DFT results

With DFT-HSE06, we obtain for Tl3CrBr6 in P21/c, #14 a sizes of the largest moments within atomic spheres (Cr) of 2.94 μB.
With DFT-HSE06, we obtain for Mg3NiO4 in Cmmm, #65 a sizes of the largest moments within atomic spheres (Ni) of 1.71 μB.
Calculations on Sr2N2F in C2/c, #15 with DFT-HSE06 yield a sizes of the largest moments within atomic spheres (N) of 0.17 μB.
Measurements on MgFe2O4 (spinel, Fd-3m) find an ordered moment of 3.89 μB (for Fe, Fe3+ on tetrahedral A site, 14 mol% Mg on A sites, neutron diffraction). Calculations on inverse spinel MgFe2O4 in P4122, #91 with DFT-HSE06 yield a sizes of the largest moments within atomic spheres (Fe) of 3.99 μB.
With DFT-HSE06, we obtain for Ba5Os3O15Cl in P63cm a sizes of the largest moments within atomic spheres (Os) of 0.36 μB.
Calculations on TiP3O9 in Cc, #9 with DFT-HSE06 yield a sizes of the largest moments within atomic spheres (Ti) of 0.73 μB.
Calculations on ahlfeldite (NiSeO3·2H2O) with DFT-HSE06 yield a sizes of the largest moments within atomic spheres (Ni) of 1.73 μB.
Measurements on MnWO4 (P2/c) find an ordered moment of 4.42 μB (for Mn). With DFT-HSE06, we obtain for MnWO4 in C2/c, #15 a sizes of the largest moments within atomic spheres (Mn) of 4.21 μB.
Calculations on Mn2FeI6 in C2/m, #12 with DFT-HSE06 yield a sizes of the largest moments within atomic spheres (Mn) of 4.61 μB and a sizes of the largest moments within atomic spheres (Fe) of 3.66 μB.
Calculations on SrRhTeO6 in P-31c, #163 with DFT-HSE06 yield a sizes of the largest moments within atomic spheres (Rh) of 0.55 μB and a sizes of the largest moments within atomic spheres (O) of 0.12 μB.
Calculations on AgNiSe2 in R-3m, #166 with DFT-HSE06 yield a sizes of the largest moments within atomic spheres (Ni) of 1.16 μB.
Calculations on Ba3NbO6 in P1 with DFT-HSE06 yield a sizes of the largest moments within atomic spheres (O) of 0.55 μB.
With DFT-HSE06, we obtain for PdBr4Cl in P-1, #2 a sizes of the largest moments within atomic spheres (Pd) of 0.49 μB and a sizes of the largest moments within atomic spheres (Br) of 0.20 μB.
Calculations on NiCrSbO6 in P42nm, #102 with DFT-HSE06 yield a sizes of the largest moments within atomic spheres (Ni) of 1.66 μB and a sizes of the largest moments within atomic spheres (Cr) of 1.16 μB.
With DFT-HSE06, we obtain for NiTe in P4/nmm, #129 a sizes of the largest moments within atomic spheres (Ni) of 0.62 μB.
With DFT-HSE06, we obtain for LiCo(CO3)(PO4) in P21 a sizes of the largest moments within atomic spheres (Co) of 1.12 μB.
Calculations on NiV2(PO4)3 in P-1, #2 with DFT-HSE06 yield a sizes of the largest moments within atomic spheres (Ni) of 1.78 μB and a sizes of the largest moments within atomic spheres (V) of 1.50 μB.
Calculations on Cs4UBr7 in C2/m, #12 with DFT-HSE06 yield a sizes of the largest moments within atomic spheres (U) of 2.76 μB.
Calculations on Na6Ni3MnSb2O12 in P2, #3 with DFT-HSE06 yield a sizes of the largest moments within atomic spheres (Mn) of 4.25 μB and a sizes of the largest moments within atomic spheres (Ni) of 1.72 μB.
With DFT-HSE06, we obtain for RbCuFe(PO4)2 in P21/c, #14 a sizes of the largest moments within atomic spheres (Fe) of 4.07 μB and a sizes of the largest moments within atomic spheres (Cu) of 0.76 μB.
With DFT-HSE06, we obtain for Ni2CoTi3(PO4)6 in P1, #1 a sizes of the largest moments within atomic spheres (Co) of 2.61 μB and a sizes of the largest moments within atomic spheres (Ni) of 1.77 μB.
Calculations on CuMn2O4 in I41/amd with DFT-HSE06 yield a sizes of the largest moments within atomic spheres (Mn) of 3.35 μB and a sizes of the largest moments within atomic spheres (Cu) of 0.69 μB.
Calculations on GdFeO3 in Pnma, #62 with DFT-HSE06 yield a sizes of the largest moments within atomic spheres (Gd) of 6.87 μB and a sizes of the largest moments within atomic spheres (Fe) of 3.98 μB.
Calculations on NASICON-type MnTi4(PO4)6 with DFT-HSE06 yield a sizes of the largest moments within atomic spheres (Mn) of 4.38 μB.